formula & symmetry & theory & result \\
\hline
wurtzite magnesium telluride & - & r²SCAN+rVV10 & bulk modulus K 38 GPa \\
PaV3O6 & R3, No. 146 & r²SCAN+rVV10 & modulus of rigidity 67 GPa; Young's modulus 178 GPa \\
CaLa2Ni6 & P6/mmm, No. 191 & r²SCAN & La quadrupolar coupling constant CQ (absolute value) 50.6 MHz; highest-frequency La NQR line 10.8 MHz; Ni-site Vzz -1.70 ×10²¹ V/m²; (Vxx − Vyy)/Vzz at the Ni site 0.82; Ni quadrupolar coupling constant CQ (absolute value) 6.66 MHz; highest-frequency Ni NQR line 3.69 MHz \\
FeMnPtAu5 & Pmm2 & PBEsol & formation energy from the elements 0.05 eV/atom \\